Computed values

YInO3 (space group P63cm) / r²SCAN for the defects, against the other code's G0W0 band edges / p-type limit of E_F − E_V(G0W0): 1.38 eV / n-type Fermi-level limit below the G₀W₀ conduction band edge: -0.88 eV